epsilon-Co₃N / LDA (remark: other calculations of this phase find no net moment) / total magnetic moment per formula unit 2.67 μB
VFe [Pm-3m] / r2SCAN (remark: doubtful) / net magnetic moment 0.68 μB/formula unit
Sr2ZnH6 [Fm-3m] / r2SCAN+rVV10 / total spin moment per formula unit 0.00 μB
ZrAgIn [Pnma] / r2SCAN / magnetic moment per formula unit 0.00 μB